Calculated properties

monoclinic C$_2$F$_6$ (space group C2/m) was studied in r²SCAN+D4, where its enthalpy of formation equals -1.8 eV/atom. Within DFT-PBEsol, rhombohedral SrPt$_2$Al (space group R$\bar{3}$m) is found to have an enthalpy of formation of -0.9 eV/atom. orthorhombic Ca$_3$As$_2$F$_4$ (space group Pmm2) was studied in DFT (r2SCAN), where its enthalpy of formation equals -3.1 eV/atom. monoclinic ordered Hf$_{0.5}$Zr$_{0.5}$Si (space group P2$_1$/m) was studied in DFT (r2SCAN), where its enthalpy of formation equals -0.9 eV/atom.